## Sc2Mg2Pt3 (R-3m, #166)
r²SCAN results
E_f: -1.1 eV atom⁻¹

## Ru5Si (Cmmm, #65)
GGA-PBEsol results
E_f: 0.0 eV atom⁻¹

## CsNb16C8P4Se8 (P-6m2)
r²SCAN results
E_f: -0.9 eV atom⁻¹

## Nb3ZnN (Cmcm, #63)
r²SCAN results
E_f: -0.7 eV atom⁻¹

## CaPt2ZnSn (P4/nmm, #129)
r²SCAN+D3(BJ) results
E_f: -0.8 eV atom⁻¹

## HfNiSi3 (Cmmm, #65)
HSE06 results
remark: doubtful: it includes the strain energy of another functional's geometry
E_f: -0.6 eV atom⁻¹

## ReN2 (P21/c, #14)
GGA-PBEsol results
E_f: -0.1 eV atom⁻¹

## NbCo5 (F-43m, #216)
r²SCAN results
E_f: 0.0 eV atom⁻¹

## Be3Hg2ZnS6 (P3m1, #156)
revTPSS results
remark: doubtful: it includes the strain energy of another functional's geometry
E_f: -0.6 eV atom⁻¹

## Hf3Mo2Se9Te (P3m1)
rVV10 results
E_f: -0.8 eV atom⁻¹

## PrHfF7 (P21, #4)
r²SCAN0 results
E_f: -4.3 eV atom⁻¹

## Pd6Cu5Au (Cmmm, #65)
r²SCAN results
E_f: -0.1 eV atom⁻¹

## ordered In0.5Ga0.5S (P63mc, #186)
r²SCAN+D3(BJ) results
E_f: -0.7 eV atom⁻¹

## LiGeP2 (I-42d)
MACE-MPA-0 (machine-learned potential) results
E_f: -0.1 eV atom⁻¹

## PmCl3 (P63/mmc)
r²SCAN+rVV10 results
E_f: -2.6 eV atom⁻¹

## PtMo2O8 (P213, #198)
HSE06 results
E_f: -1.5 eV atom⁻¹

## Ti3Se4Te2 (P-6m2)
r²SCAN+D3(BJ) results
E_f: -1.0 eV atom⁻¹

## NbWRuNi5 (Pmm2)
MACE-MPA-0 (machine-learned potential) results
E_f: -0.1 eV atom⁻¹

## Ti5Ge (P21/m, #11)
r²SCAN results
E_f: -0.3 eV atom⁻¹

## Cs2KAuF6 (Fm-3m, #225)
r²SCAN results
E_f: -2.3 eV atom⁻¹

## KBeAs (P-6m2, #187)
PET-MAD-S 1.6+D3(BJ) (machine-learned potential) results
E_f: -0.5 eV atom⁻¹

## Hf2Se3 (P21/m, #11)
r²SCAN results
E_f: -1.4 eV atom⁻¹

## ordered Hf0.25Zr0.75P (P3m1, #156)
r²SCAN results
E_f: -1.5 eV atom⁻¹

## YHfCo2 (P4/mmm, #123)
r²SCAN results
E_f: -0.3 eV atom⁻¹